Calculated properties

Task: estimate the r2SCAN result for Sc2TiMnSi2 (space group P-4m2).
Answer: density of states at the Fermi level 0.53 per eV per atom